Task: estimate the MACE-MPA-0 (machine-learned potential) result for InNb2Hf2 in I4/mmm, #139.
Answer: unit cell volume (Z = 2) 204.3 Å³

Q: What does rev-vdW-DF2 give for Au2CaP in Cm, #8?
A: The unit cell volume (8 atoms) is 173.9 Å³.